Computed values

Fe6AlGaSi4 (space group P6/mmm)
functional: PBEsol+DMFT
γ: 163.1 mJ/(mol K²)

TaRuAl (space group Imma)
functional: PBEsol+DMFT
γ: 7.743 mJ/(mol K²)

NbCo₆Ti₅ (space group Cmmm), at 8 GPa
functional: PBEsol+DMFT
γ: 69.26 mJ/(mol K²)

LaFeIrSn₂ (space group I4̄m2)
functional: PBEsol+DMFT
remark: not the ground state
γ: 33.790 mJ/(mol K²)

CrPt₅ (space group P4/mmm)
functional: PBEsol+DMFT
γ: 25.758 mJ/(mol K²)

Sc₂TiGaC (space group P4/mmm)
functional: PBEsol+DMFT
γ: 6.600 mJ/(mol K²)

RuIr₅(110) surface (space group P4/mmm), 5.7 Å thick layer
functional: PBEsol+DMFT
γ: 16.944 mJ/(mol K²)

CaMgPd2Si2 (space group P-3m1)
functional: PBEsol+DMFT
γ: 5.838 mJ/(mol K²)

Co2PtNi3Al6 (space group P2/m), (100) surface, 12.2 Å film
functional: PBEsol+DMFT
γ: 24.40 mJ/(mol K²)

Zr₆PdSe₂ (space group P6̄2m)
functional: PBEsol+DMFT
γ: 11.529 mJ/(mol K²)

ordered ZrVS₃.₅Se₀.₅ (space group Cm)
functional: PBEsol+DMFT
γ: 31.980 mJ/(mol K²)

MoSiN₂ (space group P3m1)
functional: PBEsol+DMFT
γ: 1.228 mJ/(mol K²)

NbSi4C5 (space group P3m1)
functional: PBEsol+DMFT
γ: 12.60 mJ/(mol K²)

Tl₂VI₅Br (space group I4mm), same cell size and shape as Cs₂VI₅Br
functional: PBEsol+DMFT
γ: 105.84 mJ/(mol K²)

LaCo₄Si (space group Cmmm)
functional: PBEsol+DMFT
γ: 62.76 mJ/(mol K²)

Ti₆Ga₂C(111) surface (space group Fm3̄m), 4.7 Å thick layer
functional: PBEsol+DMFT
γ: 56.430 mJ/(mol K²)

CoSnBiSb (space group Pm)
functional: PBEsol+DMFT
γ: 19.340 mJ/(mol K²)

VS₂ (space group P3̄m1)
functional: PBEsol+DMFT
γ: 7.212 mJ/(mol K²)

TiVSn2S8 (space group P2/m), +1% biaxial strain in the (001) plane
functional: PBEsol+DMFT
γ: 33.14 mJ/(mol K²)

SrRuPb₂O₆(001) surface (space group P2₁/c), 8.3 Å thick layer
functional: PBEsol+DMFT
γ: 34.04 mJ/(mol K²)

Hf3VP4 (space group P3m1)
functional: PBEsol+DMFT
γ: 20.064 mJ/(mol K²)

V6IrCo (space group I4/mmm)
functional: PBEsol+DMFT
γ: 33.432 mJ/(mol K²)

YNiZn₃(010) surface (space group P2₁/m), 8.0 Å thick layer
functional: PBEsol+DMFT
γ: 4.655 mJ/(mol K²)

Ta₂NbAsSb₂ (space group Amm2)
functional: PBEsol+DMFT
γ: 2.916 mJ/(mol K²)

Mg₃RhAg₂, (101) film, around 9 Å in thickness, indices relative to the ordered structure's axes, outermost Ag exchanged for Cd
functional: PBEsol+DMFT
γ: 5.094 mJ/(mol K²)

Ti₄PdCu (space group Cmmm)
functional: PBEsol+DMFT
γ: 9.012 mJ/(mol K²)

Sr3Mo2Se7 (space group I4/mmm)
functional: PBEsol+DMFT
γ: 69.22 mJ/(mol K²)

MoPt₂ (space group Immm), -0.8% (100) biaxial strain
functional: PBEsol+DMFT
γ: 4.818 mJ/(mol K²)

Pd₅Cd (space group C2/m)
functional: PBEsol+DMFT
γ: 14.544 mJ/(mol K²)

Ni₂CuAg₅Al₂ (space group Pm)
functional: PBEsol+DMFT
γ: 25.97 mJ/(mol K²)

IrRh₂In₄(101̄1) surface (space group R3̄m), 3.8 Å thick layer
functional: PBEsol+DMFT
γ: 15.925 mJ/(mol K²)

TiV2C2 (space group C2/m)
functional: PBEsol+DMFT
γ: 5.010 mJ/(mol K²)